Simulation summary

Task: estimate the r2SCAN result for Ca2Pd3ZnSn4 (P-4m2).
Answer: DOS at EF 0.42 per eV per atom

Q: What does r2SCAN give for ScCo7Ga16 (P1)?
A: The G is 55 GPa and the E-modulus is 139 GPa.

Q: What does r2SCAN give for Sc3CuGa3Ge2 (P-62m)?
A: The ε2 at 0.5 eV excluding the intraband (Drude) term is 27, the ε2 at 0.75 eV excluding the intraband (Drude) term is 22, the ε2 at 1 eV excluding the intraband (Drude) term is 33, the ε2 at 1.25 eV excluding the intraband (Drude) term is 41, the ε2 at 1.5 eV excluding the intraband (Drude) term is 33 and the ε2 at 2 eV excluding the intraband (Drude) term is 24.

Task: estimate the r2SCAN result for CsCl-type LaIn.
Answer: room-temperature resistivity 46.0 μΩ·cm

Q: What does r2SCAN give for monoclinic YCuSe2 (P2/m, No. 10)?
A: The atomic volume is 23.1 A^3/atom.

Task: estimate the r2SCAN result for tetragonal LiY2Si2 (P4/mbm, No. 127).
Answer: dNN(Si–Si) 2.40 angstrom, shortest Li–Si bond length 2.89 angstrom and shortest Y–Si bond length 2.94 angstrom

Task: estimate the HSE06 result for monoclinic RuV2O5 (P2_1/c, No. 14).
Answer: calculated Eg^dir 1.31 eV and mass density 5.83 g cm⁻³

Q: What does r²SCAN+rVV10 give for monoclinic Ti2Co7 (C2/m, No. 12) (remark: doubtful: it includes the strain energy of another functional's geometry)?
A: The ΔHf is -0.17 eV per atom.

Q: What does r²SCAN+rVV10 give for tetragonal CaZr2Co2 (I4/mmm, No. 139)?
A: The atomic volume is 19.6 A^3/atom.

Task: estimate the r²SCAN with spin–orbit coupling result for orthorhombic LiLa4AlO8 (Cmmm, No. 65).
Answer: spin splitting of the valence band 0.00 meV, spin-splitting parameter α of the valence band 0.00 eV Å, conduction band spin-splitting energy 0.00 meV and conduction-band spin-splitting coefficient α 0.00 eV Å

Task: estimate the r²SCAN+rVV10 result for a self-trapped hole polaron in orthorhombic Ga5As3Se3 (Pmm2, No. 25).
Answer: trapping energy 0.05 eV, level energy relative to the VBM (E − E_VBM) 0.35 eV and lattice deformation energy 0.30 eV

Q: What does r²SCAN+U give for tetragonal Sr4CaFe5O15 (P4/m, No. 83)?
A: The ΔHf is -2.23 eV per atom.